DD-r²SCANH predicts that a neutral Zn-on-Cd antisite (next to 1 S and 3 Se) in CdZn3S3Se (space group P3m1) (48-atom cell) has a calculated widest DOS gap near the Fermi level EF of 2.515 eV and a calculated highest occupied to lowest unoccupied eigenvalue gap of 2.515 eV.